Simulation summary

* MgNb2Ru5B2 [P4/mbm]: r²SCAN mean interband ε2 from 800 to 2500 nm 29